At the DD-RSH-CAM level, interstitial P in Al7BN8 (Cm) shows a mean energy of the phonons coupled to electron capture by a center of charge +2 of 64 meV.